DFT results

SrMn2(P2O7)2 [P-1] | r2SCAN+U | vibrational Helmholtz energy A_vib at 50 K: 93 meV atom⁻¹ | vibrational Helmholtz energy A_vib at 100 K: 92 meV atom⁻¹ | vibrational Helmholtz energy A_vib at 200 K: 84 meV atom⁻¹ | vibrational Helmholtz energy A_vib at 298 K: 70 meV atom⁻¹ | vibrational Helmholtz energy A_vib at 600 K: -3 meV atom⁻¹ | vibrational Helmholtz energy A_vib at 1000 K: -151 meV atom⁻¹
Zn₇Mo [Fm3̄m] | r2SCAN | vibrational Helmholtz energy A_vib at 50 K: 26 meV atom⁻¹ | vibrational Helmholtz energy A_vib at 100 K: 21 meV atom⁻¹ | vibrational Helmholtz energy A_vib at 200 K: -1 meV atom⁻¹ | vibrational Helmholtz energy A_vib at 298 K: -34 meV atom⁻¹ | vibrational Helmholtz energy A_vib at 600 K: -179 meV atom⁻¹ | vibrational Helmholtz energy A_vib at 1000 K: -431 meV atom⁻¹
AgYSrTe₂S [Cmcm] | r2SCAN+rVV10 | vibrational Helmholtz energy A_vib at 50 K: 21 meV atom⁻¹ | vibrational Helmholtz energy A_vib at 100 K: 15 meV atom⁻¹ | vibrational Helmholtz energy A_vib at 200 K: -11 meV atom⁻¹ | vibrational Helmholtz energy A_vib at 298 K: -49 meV atom⁻¹ | vibrational Helmholtz energy A_vib at 600 K: -209 meV atom⁻¹ | vibrational Helmholtz energy A_vib at 1000 K: -481 meV atom⁻¹
Sc₄N₂S₃ [C2/m] | r2SCAN | vibrational Helmholtz energy A_vib at 50 K: 56 meV atom⁻¹ | vibrational Helmholtz energy A_vib at 100 K: 55 meV atom⁻¹ | vibrational Helmholtz energy A_vib at 200 K: 45 meV atom⁻¹ | vibrational Helmholtz energy A_vib at 298 K: 27 meV atom⁻¹ | vibrational Helmholtz energy A_vib at 600 K: -66 meV atom⁻¹ | vibrational Helmholtz energy A_vib at 1000 K: -247 meV atom⁻¹